Simulation summary

Task: estimate the r2SCAN meta-GGA result for HfPdAgAl (space group F-43m, #216).
Answer: minimum optical phonon frequency ω_min at the Γ point (imaginary modes negative) 99.58 1/cm

Q: What does DFT (PBEsol) give for PtNi2Ge4 (space group R-3m, #166)?
A: The minimum optical phonon frequency ω_min at the Γ point (imaginary modes negative) is 64.92 1/cm.

Task: estimate the r2SCAN meta-GGA result for Fe3PtB2 (space group Fmm2, #42).
Answer: minimum optical phonon frequency ω_min at the Γ point (imaginary modes negative) -81.18 1/cm

Q: What does SevenNet-l3i5 (machine-learned potential) give for ScNi2Si2 (space group I4/mmm, #139)?
A: The minimum optical phonon frequency ω_min at the Γ point (imaginary modes negative) is 135.3 1/cm.